With DFT-r2SCAN, we obtain for Cs2Ti(IO3)6 (No. 148) (absolute temperature 300 K) a phonon thermal conductivity in the a direction inside one 100 nm grain of 0.85 W m⁻¹ K⁻¹, a grain-interior phonon thermal conductivity parallel to b at 100 nm grain size of 0.85 W m⁻¹ K⁻¹ and a c-axis κ_ph within one 100 nm crystallite of 1.0 W m⁻¹ K⁻¹. Calculations on CrAsSe4 (C2/m) (at 300 K) with r²SCAN+rVV10 (remark: metallic, and in good metals electrons carry most of the heat; the lattice part leaves out scattering by electrons, so may be too high) yield a phonon thermal conductivity in the a direction inside one 100 nm grain of 2.0 W m⁻¹ K⁻¹, a grain-interior phonon thermal conductivity parallel to b at 100 nm grain size of 5.8 W m⁻¹ K⁻¹ and a c-axis κ_ph within one 100 nm crystallite of 6.7 W m⁻¹ K⁻¹.